{"compound": "In2SiTe6", "space_group": "C2/c", "method": "r²SCAN with spin–orbit coupling", "remark": "The undoped crystal's own electrons and holes change the coefficient by 10 μV/K or more up to 10¹⁹ per cm³ at 900 K, and the second set's often at heavier doping and lower temperature too. Those values, of which some even have their sign reversed, hang on the gap, and on giving electrons and holes the same relaxation time. r2SCAN usually makes a gap too narrow. HSE06 gives these bands a gap of 1.22 eV", "intrinsic electrical conductivity in the most conductive direction divided by the relaxation time at 600 K [×10¹⁸ per Ω m s]": 0.0040, "intrinsic electrical conductivity in the most conductive direction divided by the relaxation time at 900 K [×10¹⁸ per Ω m s]": 0.10, "undoped electrical conductivity over relaxation time along the second principal axis at 600 K [×10¹⁸ per Ω m s]": 0.0013, "undoped electrical conductivity over relaxation time along the second principal axis at 900 K [×10¹⁸ per Ω m s]": 0.035, "σ/τ (no doping, third principal direction, T = 600 K) [×10¹⁸ per Ω m s]": 0.0012, "σ/τ (no doping, third principal direction, T = 900 K) [×10¹⁸ per Ω m s]": 0.032}
{"compound": "tetragonal ordered FeGe0.5Si0.5", "space_group": "P4/mmm, no. 123", "method": "G0W0 from r²SCAN", "hot-electron lifetime at 2 eV (G0W0) [fs]": 8.4, "inelastic mean free path of electrons at 2 eV from one-shot GW [nm]": 5.3, "inelastic mean free path of electrons at 5 eV from one-shot GW [nm]": 2.2, "hot-hole lifetime at 2 eV (G0W0) [fs]": 8.6, "hot-hole inelastic mean free path λ_h at 2 eV from one-shot GW [nm]": 1.7}
{"compound": "orthorhombic BaSeS", "space_group": "Cmcm, no. 63", "system": "two-dimensional (2D) nanosheet, 2-layer-thick film", "method": "r²SCAN+D3(BJ)", "cleavage energy [J m-2]": 0.38}
{"compound": "cubic HfRhIrZn", "space_group": "F-43m, no. 216", "method": "DFT (r2SCAN)", "wavelength at the reflectance minimum [nm]": 410, "reflectance at the dip minimum [%]": 34}
{"compound": "monoclinic C15H17F2NO2", "space_group": "P21, no. 4", "method": "r²SCAN+rVV10", "computed bandgap [eV]": 2.79}
{"compound": "monoclinic AgZn4Ga5", "space_group": "C2/m, no. 12", "method": "DFT (r2SCAN)", "unscreened free-carrier plasma energy ħω_p [eV]": 7.97, "minimum Drude plasma frequency over polarization directions [eV]": 6.83, "first (lowest) plasmon energy [eV]": 12.80, "quasi-static Q_LSPR (−ε_1/ε_2) at 633 nm": 1.5, "percentage of solar radiation absorbed by an opaque slab [%]": 14, "daylight transmission at 10 nm thickness [%]": 12}
{"compound": "In4BP5", "space_group": "R3m", "method": "PET-OMat-S (machine-learned potential)", "minimum optical phonon frequency ω_min at the Γ point (imaginary modes negative) [cm⁻¹]": 40.73}
{"compound": "tetragonal SnSe", "space_group": "I4/m, no. 87", "system": "Bi on the Sn site, 1 of 12 replaced", "method": "DFT (r2SCAN)", "cell length a [Å]": 11.71, "lattice constant c [Å]": 3.904, "⟨d⟩ from the doped site to its 4 NNs [Å]": 2.856, "per-atom volume change ΔV/V_0 [%]": -2.136}